Computed values

GaAlSeS, sheet, two layers, turned 180°, Se over Se / PBEsol+D3(BJ) / bilayer E_bind per unit area 0.433 J m⁻²
In2Ca2S5, two-dimensional (2D) nanosheet, bilayer, 0° twist, S atop In / r2SCAN+rVV10 / bilayer E_bind per unit area 0.264 J m⁻²